Calculations on KLaTi2O6 in P4/mmm with PBEsol yield a unit cell volume (10 atoms) of 117.9 Å³ and a volume per atom of 11.79 Å³.

With PBEsol, we obtain for Mg3Co2Ru in P-3m1 a unit cell volume of 85.74 Å³, a number of formula units Z of 1 and a volume per atom of 14.29 Å³.

Calculations on ordered Cd0.5Zn0.5O in R3m with r²SCAN yield a unit cell volume (hexagonal axes, 12 atoms) of 166.6 Å³ and a volume per atom of 13.89 Å³.

With SevenNet-l3i5 (machine-learned potential), we obtain for InNiSb in F-43m a unit cell volume (12 atoms) of 248.0 Å³.

With PBE, we obtain for ScGaN2 in C2/m a unit cell volume of 172.0 Å³ and a number of formula units Z of 4.

With PET-MAD-S 1.6 (machine-learned potential), we obtain for ordered In0.5Al0.5Sb0.5As0.5 in Pmm2 a unit cell volume (4 atoms) of 114.8 Å³.

Calculations on LaSmSiO5 in C2/c with r2SCAN+rVV10 yield a unit cell volume (Z = 8) of 929.3 Å³.

Calculations on skutterudite IrP3 in Im-3 with r²SCAN yield a unit cell volume of 520.3 Å³ and a number of atoms in the cell of 32.